Computed values

YSc2AlN4 (Pmmm)
functional: DFT-r2SCAN
remark: doubtful: it includes the strain energy of another functional's geometry
enthalpy of mixing ΔH_mix from the Pmmm end members YSc₃N₄ and YAl₃N₄: 15.18 meV per atom